{"compound": "β-Si3N4", "space_group": "P63/m, no. 176", "system": "substitutional aluminum on the silicon site next to an oxygen interstitial (Al_Si–O_i)", "method": "hybrid DFT (HSE06)", "remark": "the host may rearrange around Al_Si–O_i(-3); shallow levels aren't counted", "lowest charge at which the defect is stable [e]": -3}
{"compound": "monoclinic HfO2", "space_group": "P21/c", "system": "Ti on Hf's site next to a vacancy of Hf", "method": "hybrid DFT (HSE06)", "remark": "some electrons of Ti_Hf–v_Hf(-5) may be the host's own; Ti_Hf–v_Hf(-5) may not be converged; Ti_Hf–v_Hf can rearrange into a lower defect; shallow levels aren't counted", "lowest charge at which the defect is stable [e]": -5}